With r2SCAN, we obtain for Na2O2 [P-62m] a density of 2.67 g/cm³, an energy above competing phases of -83 meV/atom and a cohesive energy of 3.16 eV/atom. In experiments on it, the density is 2.6 g/cm³ (hexagonal).
With r2SCAN, we obtain for Li₃Fe₅O₉ [P2₁] a density of 3.67 g/cm³, an energy above competing phases of 52 meV/atom and a cohesive energy of 4.97 eV/atom.
With r2SCAN, we obtain for ScTiAlB₂ [Amm2] a density of 3.79 g/cm³, an energy above competing phases of 112 meV/atom, a cohesive energy of 5.69 eV/atom and a states at Fermi level of 0.43 per eV per atom.
Calculations on Ba2CuF6 [Cmce] with PBEsol yield a density of 5.61 g/cm³.
Calculations on ScTeCl [Pmmn] with PBE yield a density of 3.56 g/cm³, an energy above competing phases of 29 meV/atom and a cohesive energy of 4.28 eV/atom.
Calculations on TaVO₅ [Pnma] with r²SCAN+U yield a density of 4.50 g/cm³ and an energy above competing phases of -37 meV/atom.
Calculations on LaPt₃B [Pm3̄m] with r²SCAN+rVV10 yield a density of 14.43 g/cm³, an energy above competing phases of 255 meV/atom, a cohesive energy of 6.49 eV/atom and a states at Fermi level of 0.59 per eV per atom.
With r2SCAN, we obtain for KPt₂Zn₂ [P3̄m1] a density of 8.08 g/cm³, an energy above competing phases of 405 meV/atom, a cohesive energy of 3.13 eV/atom and a states at Fermi level of 0.34 per eV per atom.
With r2SCAN, we obtain for Mn2Fe2AlB4 [Immm] a density of 6.16 g/cm³, an energy above competing phases of 18 meV/atom, a cohesive energy of 5.27 eV/atom and a states at Fermi level of 0.31 per eV per atom.
With r²SCAN+rVV10, we obtain for ClF₂ (chlorine difluoride) [P1] a density of 2.28 g/cm³ and a cohesive energy of 1.65 eV/atom.
With r²SCAN+rVV10, we obtain for Na₂SnAs₂ [Pna2₁] a density of 3.90 g/cm³ and a cohesive energy of 2.78 eV/atom.
Calculations on K₂TlCl₃ [P4/mmm] with r²SCAN+rVV10 yield a density of 4.07 g/cm³, an energy above competing phases of 21 meV/atom and a cohesive energy of 3.26 eV/atom.
Calculations on alpha-sodium thioantimonate with r2SCAN yield a density of 2.84 g/cm³, an energy above competing phases of -15 meV/atom and a cohesive energy of 3.14 eV/atom.
Calculations on PtRhSBr₅ [P1̄] with r²SCAN+rVV10 yield a density of 6.02 g/cm³.
With r2SCAN, we obtain for Sr₁₂(O₂)₁₃ [P1̄] a density of 4.38 g/cm³.
With r2SCAN, we obtain for Li2GeWO6 [P312] a density of 6.91 g/cm³ and a cohesive energy of 5.33 eV/atom.
Calculations on K₇NaSe₃ [P6₃mc] with r²SCAN+rVV10 yield a density of 2.25 g/cm³, an energy above competing phases of 118 meV/atom and a cohesive energy of 2.37 eV/atom.
Calculations on RbPbCl₃ (rubidium lead trichloride) [R3c] with r²SCAN+rVV10 yield a density of 3.96 g/cm³, an energy above competing phases of 40 meV/atom and a cohesive energy of 3.35 eV/atom.
Calculations on Ra₂AcAgCu₂O₇ [Pmmm] with r2SCAN yield a density of 8.63 g/cm³, a cohesive energy of 4.70 eV/atom and a states at Fermi level of 0.20 per eV per atom.
Calculations on Fe₂AlSi₂ [Pcca] with r2SCAN yield a density of 5.30 g/cm³, an energy above competing phases of 141 meV/atom, a cohesive energy of 4.60 eV/atom and a states at Fermi level of 0.16 per eV per atom.
With PBE, we obtain for CeYBi [I4/mmm] a density of 8.31 g/cm³, an energy above competing phases of -43 meV/atom, a cohesive energy of 4.36 eV/atom and a states at Fermi level of 1.61 per eV per atom.
With r2SCAN, we obtain for RbPdF₄ [C2/c] a density of 4.64 g/cm³ and a cohesive energy of 3.47 eV/atom.
Calculations on EuBr₂ (europium dibromide) [Fm3̄m] with r²SCAN+rVV10 yield a density of 5.35 g/cm³. When EuBr2 (P4/n) is measured, the density is 5.44 g/cm³.
With r2SCAN, we obtain for AgNiF3 [Cmcm] a density of 6.18 g/cm³, an energy above competing phases of -2 meV/atom and a cohesive energy of 3.86 eV/atom.